{"formula": "ordered W0.5Mo0.5O3", "sg": "Amm2, #38", "case": "hole-type charge carriers", "xc": "HSE06 + spin-orbit coupling", "900 K Seebeck coefficient when doped to 1e+18 carriers per cubic centimeter [uV/K]": 819, "900 K Seebeck coefficient when doped to 1e+19 carriers per cubic centimeter [uV/K]": 621, "900 K Seebeck coefficient when doped to 1e+20 carriers per cubic centimeter [uV/K]": 422, "900 K Seebeck coefficient when doped to 1e+21 carriers per cubic centimeter [uV/K]": 225}
{"formula": "Ba2BiTaO6", "sg": "C2/m, #12", "case": "negative charge carriers (e⁻)", "xc": "r2SCAN + spin-orbit coupling", "900 K Seebeck coefficient when doped to 1e+18 carriers per cubic centimeter [uV/K]": -661, "900 K Seebeck coefficient when doped to 1e+19 carriers per cubic centimeter [uV/K]": -464, "900 K Seebeck coefficient when doped to 1e+20 carriers per cubic centimeter [uV/K]": -279, "900 K Seebeck coefficient when doped to 1e+21 carriers per cubic centimeter [uV/K]": -127}